DFT results

When CaCuTi(PO4)3 in R3c is calculated with r²SCAN, the bulk elastic modulus is 132 GPa.

We ran r²SCAN on Zr₃PtAu₂Al₃ in P6̄2m and found that its bulk elastic modulus is 152 GPa.

When CaLaCu in Cmcm is calculated with r²SCAN, the bulk elastic modulus is 27 GPa.

When Rh₂NbAl in P4/mmm is calculated with r²SCAN, the bulk elastic modulus is 228 GPa.

When antiperovskite Ca₃PbO is calculated with r²SCAN, the bulk elastic modulus is 58 GPa.

When r-BN in R3m is calculated with r²SCAN+rVV10, the bulk elastic modulus is 146 GPa. Measurements on BN (R3m) find a bulk modulus of 33.4 GPa (rhombohedral, energy-dispersive XRD).

We ran GGA-PBEsol on Hf₅FeS₆ in P3̄1m (remark: not the ground state) and found that its bulk elastic modulus is 151 GPa.

We ran r²SCAN+rVV10 on NiCo₃Te₈ in R3̄m and found that its bulk elastic modulus is 45 GPa.

When Ge₄SiS₆ in Cc is calculated with r²SCAN+rVV10, the bulk elastic modulus is 19 GPa.

When TaRu₄Al₃ in Pmmm is calculated with SevenNet-0 (machine-learned potential), the bulk elastic modulus is 208 GPa.

We ran r²SCAN on Ta₃VRu₂ in Cmmm and found that its bulk elastic modulus is 254 GPa.

When LaIrZn11 in C2/m is calculated with r²SCAN, the bulk elastic modulus is 99 GPa.

When ScPd6Sn in P4/mmm is calculated with r²SCAN, the bulk elastic modulus is 164 GPa.

We ran HSE on NbPt₂ in Fd3̄m and found that its bulk elastic modulus is 268 GPa.

We ran SevenNet-l3i5 (machine-learned potential) on Mg₂PdO₄ in Cmmm and found that its bulk elastic modulus is 97 GPa.

We ran r²SCAN on AlGa₃N₄ in Pmm2 and found that its bulk elastic modulus is 199 GPa.